First-principles data

compound & symmetry & case & observed & functional & result \\
\hline
Fe2CrBr6 & Pnnm & - & - & r2SCAN+U+rVV10 & density 4.74 g/cm³; energy above competing phases 56 meV/atom \\
Cu$_{2}$MnFeS$_{4}$ & I-42m, No. 121 & - & - & r2SCAN & density 4.09 g/cm³; cohesive energy 4.04 eV/atom; states at Fermi level 0.326 per eV per atom \\
K$_{3}$InF$_{6}$ & P2$_{1}$/c, No. 14 & - & - & PBE & density 3.07 g/cm³; energy above competing phases -38 meV/atom; cohesive energy 3.93 eV/atom \\
Zn12Sb2S15 & Cm & - & - & r2SCAN+rVV10 & density 4.12 g/cm³; energy above competing phases 37 meV/atom; cohesive energy 3.30 eV/atom \\
Ba$_{2}$CrSbO$_{6}$ & Fm-3m, No. 225 & - & - & r2SCAN+rVV10 & density 6.97 g/cm³; energy above competing phases -32 meV/atom; cohesive energy 5.41 eV/atom \\
ZrHfC$_{2}$ & P-6m2, No. 187 & - & - & PBEsol & density 8.247 g/cm³; mean distance to the nearest neighbour 2.216 Å; lattice constant a 3.838 Å; lattice constant c 4.636 Å; mean distance from the Hf site to its 4 nearest neighbours 2.241 Å \\
MgPd & P4/mmm, No. 123 & - & - & r2SCAN & density 6.93 g/cm³; energy above competing phases -79 meV/atom; cohesive energy 3.62 eV/atom; states at Fermi level 0.33 per eV per atom \\
Ac$_{2}$SbTe & R-3m, No. 166 & - & - & r2SCAN & density 7.57 g/cm³; energy above competing phases -6 meV/atom; cohesive energy 4.65 eV/atom; states at Fermi level 0.41 per eV per atom \\
K$_{2}$PdP$_{2}$ & Cmcm, No. 63 & - & density 3.142 g/cm³ (K2PdAs2 type, X-ray) & r2SCAN+rVV10 & density 3.18 g/cm³; energy above competing phases -64 meV/atom; cohesive energy 3.30 eV/atom \\
WRe$_{2}$Se$_{4}$ & P-1, No. 2 & - & - & r2SCAN & density 9.56 g/cm³; energy above competing phases -37 meV/atom; cohesive energy 5.24 eV/atom \\
Cu$_{3}$Te$_{4}$Cl$_{3}$ & C222$_{1}$, No. 20 & - & - & r2SCAN+rVV10 & density 4.91 g/cm³; cohesive energy 3.02 eV/atom \\
Sr$_{2}$GaNbO$_{6}$ & I4/m, No. 87 & - & - & r2SCAN & density 5.88 g/cm³; energy above competing phases -28 meV/atom; cohesive energy 5.97 eV/atom \\
ZnTa2O6 & P42/mnm & - & - & r2SCAN & density 8.42 g/cm³; energy above competing phases 7 meV/atom; cohesive energy 6.61 eV/atom \\
KMn$_{2}$O$_{4}$ & P2$_{1}$/m, No. 11 & - & - & r2SCAN+U & density 3.75 g/cm³; energy above competing phases 8 meV/atom \\
HfTi$_{2}$N$_{3}$Cl$_{3}$ & Pmmn, No. 59 & - & - & r2SCAN+rVV10 & density 4.44 g/cm³; energy above competing phases 27 meV/atom; cohesive energy 5.83 eV/atom \\
LaVO$_{4}$ & I4$_{1}$/a, No. 88 & - & - & PBE & density 5.13 g/cm³; energy above competing phases 45 meV/atom; cohesive energy 6.70 eV/atom \\
PdBi & P63/mmc & - & density 11.88 g/cm³ (sobolevskite, X-ray density) & r2SCAN & density 11.57 g/cm³; cohesive energy 3.49 eV/atom; states at Fermi level 0.42 per eV per atom \\
SrPt$_{2}$Zn$_{3}$ & P6/mmm, No. 191 & - & - & r2SCAN & density 10.17 g/cm³; cohesive energy 3.59 eV/atom; states at Fermi level 0.38 per eV per atom \\
Tm$_{2}$AlO$_{4}$Br & Cmcm, No. 63 & - & - & PBE & density 7.32 g/cm³ \\
NaCr$_{2}$O$_{4}$ & C2/m, No. 12 & - & - & r2SCAN & density 4.43 g/cm³; energy above competing phases 63 meV/atom; cohesive energy 4.99 eV/atom \\
Ba$_{2}$Sr$_{2}$NiO$_{5}$ & R-3m, No. 166 & - & - & r2SCAN+U & density 5.87 g/cm³; energy above competing phases 166 meV/atom \\
MoO$_{2}$F$_{2}$ & Fmm2, No. 42 & - & MoO2F2 (phase not stated): density 3.494 g/cm³ (298 K) & r2SCAN+rVV10 & density 4.37 g/cm³; energy above competing phases -32 meV/atom; cohesive energy 5.15 eV/atom \\
Sn2OF2 & C2/m & - & density 5.11 g/cm³ (single crystal, measured density) & r2SCAN+rVV10 & density 5.37 g/cm³; energy above competing phases 12 meV/atom; cohesive energy 4.35 eV/atom \\
CuSi$_{2}$P$_{3}$ & Imm2, No. 44 & - & - & r2SCAN & density 3.30 g/cm³; energy above competing phases 5 meV/atom; cohesive energy 4.17 eV/atom \\
Ca$_{3}$C$_{2}$O$_{5}$(SO$_{4}$)$_{2}$ & P2, No. 3 & - & - & r2SCAN & density 2.59 g/cm³; energy above competing phases 49 meV/atom; cohesive energy 5.41 eV/atom \\
LiAgSb & F-43m, No. 216 & - & - & r2SCAN & density 5.85 g/cm³; cohesive energy 2.57 eV/atom; states at Fermi level 0.465 per eV per atom \\
Ni$_{8}$Zn$_{3}$Ga$_{3}$Sn$_{2}$ & Pm-3m, No. 221 & spin polarization neglected & - & r2SCAN & density 9.10 g/cm³; cohesive energy 3.76 eV/atom; states at Fermi level 0.433 per eV per atom \\
MoO$_{3}$·H$_{2}$O & P2$_{1}$, No. 4 & - & H2MoO4 (phase not stated): density 3.11 g/cm³ & r2SCAN+rVV10 & density 3.86 g/cm³; energy above competing phases -5 meV/atom; cohesive energy 4.81 eV/atom \\
K$_{3}$NbH$_{6}$ & P2$_{1}$/c, No. 14 & - & - & r2SCAN & density 2.06 g/cm³; energy above competing phases 133 meV/atom; cohesive energy 2.45 eV/atom \\
Sn$_{2}$(BO$_{3}$)Br & P321, No. 150 & - & - & r2SCAN+rVV10 & density 4.69 g/cm³; energy above competing phases 26 meV/atom; cohesive energy 5.04 eV/atom \\
ZrRu2 & P63/mmc & - & - & r2SCAN & density 9.93 g/cm³; energy above competing phases 80 meV/atom; cohesive energy 6.49 eV/atom; states at Fermi level 0.96 per eV per atom \\
Rb$_{2}$RhH$_{5}$ & Cmcm, No. 63 & - & - & r2SCAN & density 2.92 g/cm³; cohesive energy 2.57 eV/atom \\